- trigonal MgBePH [P3m1, No. 156]: r²SCAN unit cell volume 48.42 Å³, number of formula units Z 1